Computed values

1. Sr₄AuO₆ (space group R-3c): r2SCAN mean spins with what they induce (Au) 0.99 μB
2. CsNaGd₂S₄ (space group R-3m), temperature: 300: r²SCAN+rVV10 share of the heat-carrying phonons' scattering that is by four-phonon collisions at 300 K by the Boltzmann equation in r2SCAN 10.6 %, free path beyond which half of the heat is carried at 300 K by the Boltzmann equation in r2SCAN 20.3 nm
3. Bi₂TeS₂ (space group R3m), temp. 300 K: r²SCAN+rVV10 frequency below which heat is carried in 100 nm grains (50%) 35 cm-1, frequency below which heat is carried in 100 nm grains (90%) 104 cm-1
4. K₂LiAlH₆ (space group R-3m), hydrogen self-interstitial (Hᵢ): HSE06 transition level above valence band (+1/-1) 2.72 eV, transition level below conduction band (+1/-1) 0.97 eV
5. Sm-type yttrium: rev-vdW-DF2 net moment 0.00 μB per atom
6. Mg₂AgZn₁₆ (space group R3m): r2SCAN elastic constant (C11) 117 GPa, elastic constant (C12) 74.3 GPa, elastic constant (C13) 56.4 GPa, elastic constant (C33) 156 GPa, elastic constant (C44) 17.4 GPa, elastic constant (C14) 2.7 GPa
7. nickel arsenide (10-10) [P6₃/mmc] on top of tin dioxide (101) [P4₂/mnm]: r²SCAN+rVV10 shortest distance across 1.89 Å, interface dipole -0.892 eV
8. hafnium(IV) telluride (space group R-3m): r²SCAN+rVV10 bulk modulus 26 GPa